Within PBEsol, Pt [Fm-3m] is found to have a conventional cell volume of 60.09 Å³ and a number of atoms in the cell of 4.
Within PET-OMat-S (machine-learned potential), PtNi3Al4 [Pm] is found to have a unit-cell volume of 103.9 Å³ and a number of atoms in the cell of 8.
Mg2Cr2Nb2O9 [C2] was studied in PBE+U, where its unit cell volume equals 694.8 Å³ and its number of atoms in the cell equals 60.
HfZr3W4N4 [I4mm] was studied in PBEsol, where its cell volume V equals 317.3 Å³ and its number of formula units Z equals 2.
Within HSE06+D3, β-SrBr2 [Fm-3m] is found to have a unit cell volume of 400.6 Å³ and a number of formula units Z of 4.
Within PBEsol, ordered Mn2Zr0.5Ti0.5Se4 [P-1] is found to have a volume of the unit cell of 269.7 Å³ and a number of atoms in the cell of 14.
Within LDA, Sc3Se2S [Immm] is found to have a unit cell volume of 222.2 Å³ and a number of atoms in the cell of 12.
C4H2Cl2O3 [P-1] was studied in r²SCAN+rVV10, where its unit cell volume (44 atoms) equals 567.2 Å³.
Within PBEsol, Al6MoWCo4 [I4/mmm] is found to have a cell volume V of 300.6 Å³ and a number of atoms in the cell of 24.
HfGe2Si3N8 [Cm] was studied in PET-OMat-S (machine-learned potential), where its unit-cell volume equals 278.6 Å³, its number of formula units Z equals 2 and its volume per atom equals 9.949 Å³.
Within r2SCAN, Sr4SbTe2Cl [I4/mmm] is found to have a cell volume of 583.5 Å³ and a number of formula units Z of 2.
Within r²SCAN+rVV10, Zr2V2CN3 [Cmmm] is found to have a cell volume (Z = 2) of 171.5 Å³.
Ba2SrY3Ag3Al3 [Imm2] was studied in PBEsol, where its conventional cell volume equals 644.9 Å³, its number of formula units Z equals 2 and its volume per atom equals 26.87 Å³.
Within PET-OMat-S (machine-learned potential), HfZrO4 [Pc] is found to have a volume of the conventional unit cell of 142.2 Å³, a number of atoms in the cell of 12 and a volume per atom of 11.85 Å³.
ZrTiMo4N6 [P-3m1] was studied in PBEsol, where its unit-cell volume equals 120.4 Å³ and its number of formula units Z equals 1.
TiV2O6 [Pmn21] was studied in r²SCAN+U, where its unit cell volume (18 atoms) equals 182.0 Å³ and its volume per atom equals 10.11 Å³.
Within PET-MAD-S 1.6+D3(BJ) (machine-learned potential), hexagonal InN is found to have a cell volume V (4 atoms) of 61.61 Å³ and a volume per atom of 15.40 Å³.
Li3Sc3Ag3Al2Ga [Imm2] was studied in PBEsol, where its volume of the conventional unit cell (Z = 2) equals 392.3 Å³.
KFeCl3 [Pnma] was studied in PET-OMat-S (machine-learned potential), where its volume of the conventional unit cell (Z = 4) equals 487.8 Å³.
La3YAg2 [Pmc21] was studied in r2SCAN, where its unit-cell volume (Z = 2) equals 362.0 Å³.
MnFe2 [P-3m1] was studied in LDA, where its unit cell volume equals 29.34 Å³ and its number of formula units Z equals 1.
ScPSe [Pnma] was studied in r²SCAN+rVV10, where its unit cell volume equals 218.5 Å³ and its number of formula units Z equals 4.
Al2PBi [R3m] was studied in MACE-MPA-0 (machine-learned potential), where its unit cell volume (hexagonal axes) equals 312.5 Å³ and its number of formula units Z equals 3.
Within r²SCAN+rVV10, Zr2SnS4Te2 [Cm] is found to have a conventional cell volume (18 atoms) of 491.1 Å³ and a volume per atom of 27.29 Å³.